{"formula": "K2Li2CeSe4", "sg": "C2/m", "xc": "r2SCAN+rVV10", "average Bader charge of K [e]": 0.81, "average Bader charge of Li [e]": 0.87, "average Bader charge of Ce [e]": 1.84, "average Bader charge of Se [e]": -1.30}
{"formula": "MgSc2O4", "sg": "Fd-3m", "case": "T = 300 K", "xc": "r2SCAN", "phonon frequency at which cumulative κ_lat reaches 50% of the total [cm-1]": 84, "phonon frequency at which cumulative κ_lat reaches 90% of the total [cm-1]": 219}
{"formula": "CaIrGa4", "sg": "Pmma", "xc": "r2SCAN", "density of states at the Fermi level with spin-orbit coupling [per eV per atom]": 0.22}
{"formula": "InAlP2", "sg": "P-4m2", "case": "substitutional Si impurity at the Al site (Si_{Al}), in the growth limit that most favours this defect", "xc": "r2SCAN with HSE06 band edges", "remark": "further charges may be stable", "defect formation energy at the valence band maximum (q = +1) [eV]": -0.86, "defect formation energy at the valence band maximum (q = -1) [eV]": 3.99}
{"formula": "SrZn2(AsO4)2", "sg": "P21/c", "xc": "r2SCAN", "shortest As–O distance [Å]": 1.68, "shortest Zn–O distance [Å]": 1.92, "shortest Sr–O distance [Å]": 2.56}
{"formula": "In2GeSe", "sg": "I-42d", "xc": "r2SCAN+rVV10", "energy above the convex hull [meV atom⁻¹]": 15, "E_coh [eV/atom]": 3.33, "density [g/cc]": 5.42}
{"formula": "Sr2SSe", "sg": "R-3m", "xc": "PBEsol", "lowest zone-centre optic mode frequency (negative when imaginary) [cm-1]": 103.2, "mean phonon thermal conductivity κph at a temperature of 300 K [W/(m K)]": 7.146, "κ_lat ⊥ c at 300 K [W/(m K)]": 7.055, "lattice thermal conductivity parallel to c (300 K) [W/(m K)]": 7.328, "Tr(κL)/3 at 300 K with zero isotopic mass variance [W/(m K)]": 7.296}
{"formula": "Ca3Rh", "sg": "Pnma", "xc": "r2SCAN", "per-atom electron population of the occupied Rh(4d) states": 9.1, "DOS-weighted average of E − EF over occupied Rh 4d states [eV]": -1.80}
{"formula": "zinc-blende ZnSe", "case": "interstitial H atom (H_{i})", "xc": "HSE06", "ε(+1/−1) − Ev [eV]": 1.71, "Ec − ε(+1/−1) [eV]": 0.70}
{"formula": "Hf7AuC5", "sg": "Cmcm", "xc": "r2SCAN", "shortest Hf–C distance [Å]": 2.21, "shortest Hf–Au distance [Å]": 2.70}
{"formula": "Mn3PdAl4", "sg": "Pmmm", "xc": "r2SCAN", "per-atom electron population of the occupied Mn(3d) states": 5.8, "DOS-weighted average of E − EF over occupied Mn 3d states [eV]": -2.45, "per-atom electron population of the occupied Pd(4d) states": 9.3, "DOS-weighted average of E − EF over occupied Pd 4d states [eV]": -4.17, "per-atom electron population of the occupied Al(3p) states": 2.4, "DOS-weighted average of E − EF over occupied Al 3p states [eV]": -3.86}
{"formula": "Cr23C6", "sg": "Fm-3m", "xc": "r2SCAN", "average Bader volume per Cr atom [Å³]": 10.8, "average Bader volume per C atom [Å³]": 10.0}
{"formula": "CdZn4Te4S", "sg": "Imm2", "xc": "HSE06+SOC", "intrinsic Seebeck coefficient at 900 K with DOS scattering [uV/K]": -990}
{"formula": "Rb2K2CdSb2", "sg": "R-3m", "xc": "r2SCAN+rVV10", "energy above the convex hull [meV atom⁻¹]": 22, "E_coh [eV/atom]": 2.01, "density [g/cc]": 3.08, "formation energy with SOC [eV/atom]": -0.523}
{"formula": "Mg30NiVO32", "sg": "P4/mmm", "case": "T = 600 K", "xc": "r2SCAN+U", "phonon frequency at which cumulative κ_lat reaches 50% of the total [cm-1]": 74, "phonon frequency at which cumulative κ_lat reaches 90% of the total [cm-1]": 330}
{"formula": "CoNi3Cu2(11-20) slab", "sg": "P3m1", "case": "t_film = 4.9 Å", "xc": "HSE06", "net magnetization [Bohr magnetons per atom]": 0.8}
{"formula": "Pb2CdO2Cl2", "sg": "C2/m", "case": "holes in the valence band", "xc": "HSE06+SOC", "Seebeck coefficient α for a doping density of 1e+18/cm³ at 600 K [uV/K]": 675, "Seebeck coefficient α for a doping density of 1e+19/cm³ at 600 K [uV/K]": 478, "Seebeck coefficient α for a doping density of 1e+20/cm³ at 600 K [uV/K]": 286, "Seebeck coefficient α for a doping density of 1e+21/cm³ at 600 K [uV/K]": 128}
{"formula": "Sc5CSe5", "sg": "C2/m", "xc": "r2SCAN", "PDOS(EF) of scandium 3d orbitals per eV per atom of Sc": 0.50, "PDOS(EF) of carbon 2p orbitals per eV per atom of C": 0.036, "PDOS(EF) of selenium 4p orbitals per eV per atom of Se": 0.033}
{"formula": "Li12Zn7CrSi4O24", "sg": "Pm", "xc": "HSE06", "calculated direct band gap [eV]": 1.31}
{"formula": "FrOs2O6", "sg": "Fd-3m", "xc": "r2SCAN", "calculated band gap including spin-orbit coupling [eV]": 0.00}
{"formula": "Ti3Fe2Ga", "sg": "P4/mmm", "xc": "HSE06", "elastic constant C33 [GPa]": 221.1, "elastic constant C44 [GPa]": 116.0, "Poisson's ratio (Voigt–Reuss–Hill average)": 0.260, "polycrystalline longitudinal elastic wave velocity vl [km s⁻¹]": 6.814, "speed of sound (shear waves, polycrystal) [km s⁻¹]": 3.882, "ΘD (elastic) [K]": 539.1}
{"formula": "ZnIn2Te4 (zinc indium telluride)", "sg": "P-42m", "xc": "r2SCAN+rVV10", "mh* (ab plane) [m_0]": 0.52, "hole effective mass along [001] [m_0]": 0.62}
{"formula": "K2PtC2", "sg": "P-3m1", "case": "at 300 K", "xc": "r2SCAN", "a-axis lattice thermal conductivity [W/(m K)]": 2.3, "phonon thermal conductivity along b [W/(m K)]": 2.3, "LTC along the c-axis [W/(m K)]": 21}
{"formula": "Pd5Ag4Au", "sg": "P4/mmm", "xc": "r2SCAN", "bandwidth of hyperbolic dispersion [eV]": 0.00, "average imaginary part of the interband relative permittivity (800–2500 nm)": 15}
{"formula": "Al2MoO6", "sg": "P42/mnm", "case": "Mo self-interstitial (Mo_{i})", "xc": "r2SCAN with HSE06 band edges", "number of singly occupied orbitals in the +6 charge state": 0.00, "number of singly occupied orbitals in the +5 charge state": 1}
{"formula": "ZrNbMo2Ge2", "sg": "P4mm", "xc": "PET-OMAD-S (machine-learned potential)", "E_form [eV/atom]": -0.5}
{"formula": "Y2Pt4InAl", "sg": "P-3m1", "xc": "r2SCAN", "calculated band gap including spin-orbit coupling [eV]": 0.00}
{"formula": "BaAg2InGe", "sg": "Imm2", "xc": "r2SCAN", "single-crystal elastic constant C44 [GPa]": 27.2, "single-crystal elastic constant C55 [GPa]": 29.2, "single-crystal elastic constant C66 [GPa]": 14.9}
{"formula": "RuPSe", "sg": "P21/c", "case": "Ru vacancy (V_{Ru})", "xc": "r2SCAN with HSE06 band edges", "remark": "further charges may be stable", "zero-phonon energy for electron capture at a centre of charge +1 [eV]": 0.41, "lattice relaxation energy for electron capture by the +1 charge state [eV]": 0.11, "mean phonon energy of the q → q − 1 electron-capture transition with q = +1 [meV]": 29, "lower-bound Huang-Rhys factor for capture of an electron by the defect with charge +1": 3.7, "classical NMP barrier (e⁻ capture, initial charge state +1) [eV]": 0.22, "vertical emission energy for radiative electron capture by the +1 state [eV]": 0.31}
{"formula": "Hf2AsPS2", "sg": "Imm2", "xc": "r2SCAN", "ε′(633 nm)": 16, "imaginary relative permittivity (2nk) at 633 nm": 6.7}
{"formula": "trigonal SiO2(01-11)/orthorhombic inverse perovskite Sr3SiO(010) junction", "xc": "r2SCAN+rVV10", "shortest nearest-neighbor distance across the interface [Å]": 1.61}
{"formula": "CaTe2", "sg": "Pa-3", "case": "interstitial H atom (H_{i}), in the growth limit that most favours this defect", "xc": "r2SCAN+rVV10 with HSE06 band edges", "remark": "further charges may be stable", "defect formation energy at mid-gap [eV]": 1.71}